formula & symmetry & theory & result \\
\hline
orthorhombic Zn$_{5}$Se$_{3}$Te$_{2}$ & Imm2 & Stillinger-Weber (force field) & unit cell volume 500.5 Å³; number of formula units Z 2 \\
hexagonal TiTe$_{2}$ & P6$_{3}$/mmc & rev-vdW-DF2 & unit cell volume (Z = 2) 164.6 Å³ \\
monoclinic CaGa$_{4}$O$_{7}$ & C2/c & r²SCAN0 & unit cell volume (Z = 4) 639.8 Å³; volume per atom 13.33 Å³ \\
monoclinic BaCu$_{2}$F$_{6}$ & P2$_{1}$/m & r2SCAN & unit cell volume (Z = 2) 264.4 Å³; volume per atom 14.69 Å³ \\
SiSTe & R-3m & vdW-DF3-opt2 & unit cell volume (hexagonal axes) 404.4 Å³; number of atoms in the cell 18 \\
orthorhombic Hf$_{2}$ZrN & Cmmm & r2SCAN & unit cell volume (Z = 2) 141.2 Å³ \\
trigonal W$_{2}$S$_{3}$Se & P3m1 & PBE+D3(BJ) & unit cell volume 108.0 Å³; number of formula units Z 1; volume per atom 17.99 Å³ \\
tetragonal SrFeCoSi$_{2}$ & I$\bar{4}$m2 & MS-B86bl & unit cell volume 168.4 Å³; number of formula units Z 2 \\
(H3O)Cl3 & Cm & rev-vdW-DF2 & unit cell volume 228.9 Å³; number of atoms in the cell 14 \\
orthorhombic TaGe$_{2}$ & Pnma & r2SCAN & unit cell volume (12 atoms) 202.1 Å³; volume per atom 16.84 Å³ \\
orthorhombic IrPtCu$_{2}$Al$_{4}$ & Cmm2 & r2SCAN & unit cell volume (Z = 2) 216.7 Å³ \\
orthorhombic Nb$_{3}$C & Cmcm & HSE12s & unit cell volume 227.8 Å³; number of atoms in the cell 16; volume per atom 14.24 Å³ \\
orthorhombic SnPb$_{2}$SiO$_{8}$ & Cmmm & PET-OMAD-S (machine-learned potential) & unit cell volume 286.9 Å³; number of formula units Z 2; volume per atom 11.95 Å³ \\
orthorhombic BN & Amm2 & r2SCAN & unit cell volume (28 atoms) 373.2 Å³; volume per atom 13.33 Å³ \\
FePtGa & P63/mmc & r2SCAN & unit cell volume (Z = 2) 85.68 Å³; volume per atom 14.28 Å³ \\
rhombohedral Sc$_{6}$UO$_{12}$ & R$\bar{3}$ & r2SCAN & unit cell volume (hexagonal axes, Z = 3) 678.3 Å³ \\